Computed values

DFT-PBE gives cubic SrF$_{2}$ a unit cell volume of 204.6 Å³ and a number of formula units Z of 4.